1. α-SnS (space group Pnma, #62): r²SCAN volume of the conventional unit cell 204.2 Å³, number of atoms in the cell 8
2. bcc Nd (space group Im3̄m, #229): r²SCAN unit cell volume (2 atoms) 71.70 Å³